Computed values

formula & space group & system & functional & remark & result & measured \\
\hline
Nb3WMo & C2/m & - & DFT-r2SCAN & - & Im ε$_{inter}$ at ħω = 3 eV 21; Im ε$_{inter}$ at ħω = 5 eV 24 & - \\
lanthanum diantimonide & P2$_{1}$/c, No. 14 & (0 1 0)-oriented surface, 7.3 Å film & DFT-HSE06 & - & calculated bandgap 0.00 eV & bulk LaSb2 (Cmce): band gap = 0 eV (a metal, no gap) \\
C14H26AuF6N10Ni2O4P & P-1 & - & r2SCAN+rVV10 & - & mean atomic volume 10.2 Å³/atom & - \\
PtGaO$_{4}$ & I4$_{1}$md, No. 109 & - & DFT-r2SCAN & - & per-axis rms displacement of Pt atoms from equilibrium at 0 K 0.023 Å; per-axis rms displacement of Ga atoms from equilibrium at 0 K 0.036 Å; per-axis rms displacement of O atoms from equilibrium at 0 K 0.051 Å & - \\
crystalline Ti$_{3}$ZrC$_{4}$ electrode on a-Al$_{2}$O$_{3}$, interfacial oxygen 7 nm⁻² & - & - & r2SCAN with HSE06 band edges & a learned potential made the glass; doubtful & Schottky barrier Φ$_{p}$ 4.203 eV & - \\
C$_{10}$H$_{6}$N$_{8}$ & P2$_{1}$/c, No. 14 & - & r2SCAN+rVV10 & - & first-neighbor distance r(C–H) 1.08 Å; NN N–N separation 1.31 Å; first-neighbor distance r(C–N) 1.33 Å & - \\
Ag$_{3}$ReBr$_{8}$ & C222, No. 21 & - & r2SCAN+rVV10 & - & mean atomic volume 27.9 Å³/atom & - \\
Mg$_{2}$HfO$_{4}$ & C2/m, No. 12 & conduction electrons & r2SCAN+SOC & - & Seebeck coefficient α for a doping density of 1e+18/cm³ at room temperature -424 μV K⁻¹; Seebeck coefficient α for a doping density of 1e+19/cm³ at room temperature -232 μV K⁻¹; Seebeck coefficient α for a doping density of 1e+20/cm³ at room temperature -81 μV K⁻¹; Seebeck coefficient α for a doping density of 1e+21/cm³ at room temperature -24 μV K⁻¹ & - \\
YNi$_{2}$SbO$_{6}$ & R3, No. 146 & - & r2SCAN+U & - & energy above the hull (EAH) 39 meV/atom; crystallographic density D$_{x}$ 6.11 g cm⁻³; formation energy E$_{f}$ calculated with spin–orbit coupling (SOC) -2.087 eV atom⁻¹ & - \\
Fe$_{3}$Pt$_{4}$Cu & P4/mmm, No. 123 & - & DFT-PBEsol & - & mean atomic volume 13.4 Å³/atom & - \\
Zr$_{5}$NbRu$_{6}$ & Immm, No. 71 & - & DFT-r2SCAN & - & second-order elastic constant C$_{11}$ 305 GPa; second-order elastic constant C$_{12}$ 127 GPa; second-order elastic constant C$_{13}$ 169 GPa; second-order elastic constant C$_{22}$ 351 GPa; second-order elastic constant C$_{23}$ 126 GPa; second-order elastic constant C$_{33}$ 307 GPa & - \\
La4InN & Cmcm & - & DFT-r2SCAN & - & spectral extent of optical hyperbolicity 0.00 eV; average interband ε₂ between 800 and 2500 nm 33 & - \\
Zr(H2PO4)(PO4)·2H2O & P21 & - & r2SCAN+rVV10 & - & in-plane m$_{e}$* 3.6 m0; electron density-of-states effective mass 9.5 m0; effective density of states at the conduction band edge at room temperature 7.4e+20 cm⁻³; energy offset of the second conduction band from the first 0.00 eV; m$_{h}$ 6.9 m0; in-plane effective mass of holes 4.6 m0 & - \\
fluorophenol & P2$_{1}$, No. 4 & - & r2SCAN+rVV10 & - & average Bader volume of C 10.3 Å3; average Bader volume of H 5.3 Å3; average Bader volume of O 15.5 Å3; average Bader volume of F 15.3 Å3 & - \\
Au2O3 & Fdd2 & Nd on Au's site & DD-RSH-CAM & 4f levels left out & (+1/0) CTL above the VBM 1.27 eV; (+1/0) CTL below the CBM 1.82 eV & - \\
NbPd$_{6}$Au & P4/mmm, No. 123 & (1 1 2)-oriented surface & DFT-r2SCAN & - & surface energy 1.64 J m-2 & - \\